[r²SCAN+U] tetragonal copper chromium oxide (CuCr2O4) (I41/amd, No. 141), absolute temperature 300 K: median free path (heat carriers) = 20 nm, median speed (heat carriers) = 3.7 km/s, median lifetime (heat carriers) = 5.4 ps